Within DFT-r2SCAN, LaPtCuGa$_5$ (Imm2) is found to have an electrons per atom (filled shells, Cu 3d) of 9.7, a band centre from the Fermi level (filled shells, Cu 3d) of -3.90 eV, an electrons per atom (filled shells, Ga 4s) of 1.1, a band centre from the Fermi level (filled shells, Ga 4s) of -6.74 eV, an electrons per atom (filled shells, Ga 4p) of 2.1 and a band centre from the Fermi level (filled shells, Ga 4p) of -3.92 eV. A Zr-on-Sc substitution next to a Sc vacancy in C-type Sc$_2$O$_3$ was studied in DFT-HSE06 (remark: the host may rearrange around Zr_Sc–v_Sc(+2); shallow levels aren't counted), where its highest stable charge equals 2 e. Within rev-vdW-DF2, BiSbS4 (P1) (P1 order with 50% unlike pairs) is found to have a volume of 24 Å³/atom. MnSbO (P4/nmm) was studied in r2SCAN+rVV10, where its net moment equals 0.0 μB/atom. Fe$_2$IrPd (P4/mmm) was studied in DFT-r2SCAN, where its reflectance (450 nm) equals 67 %, its reflectance (550 nm) equals 67 %, its reflectance (633 nm) equals 60 % and its reflectance (650 nm) equals 60 %. Within DFT-r2SCAN, BaIrO$_3$ (P6$_3$/mmc) (remark: elastically unstable) is found to have a density of 8.58 g/cm³. In experiments on BaIrO3 (5H, C2/m), the density is 9.08 g/cm³ (crystallographic density). Within DFT-r2SCAN, ZrAu$_5$Sb (P4/mmm) (cell parameters taken from ZrPt$_5$Sb) is found to have a phonon-limited resistivity at 300 K of 21 μΩ cm. Rb$_2$CaMgSb$_2$ (P$\bar{4}$m2) was studied in DFT (LDA), where its mean electron mass equals 0.15 m_e. Within DFT-r2SCAN, Ta$_4$CN$_3$ (Pm$\bar{3}$m) is found to have a mean ε2 of the transitions between bands from 800 to 2500 nm of 35.9, a mean absorption of a small sphere in water from 700 to 1350 nm of 0.8 μm² per μm³ and a mean absorption of a small sphere in water from 400 to 700 nm of 15.8 μm² per μm³. Within DFT-PBEsol, Al$_2$B$_4$N$_3$P$_3$ (C222) (remark: doubtful: the gap is so narrow that the bands may be inverted) is found to have a hole mass (harmonic mean over directions) of 0.533 m_e. Within G0W0+BSE, C2F6Te (P21/m) is found to have a binding energy of the lowest direct exciton of 2.751 eV and a refractive index at 589 nm with excitons of 1.604. Within r2SCAN+rVV10, TiO$_2$(112) (I4$_1$/amd)/cubic Cu$_3$TaS$_4$(100) is found to have a work of separation of 0.531 J/m², a shortest distance across of 1.88 Å and an interface dipole of 0.0880 eV.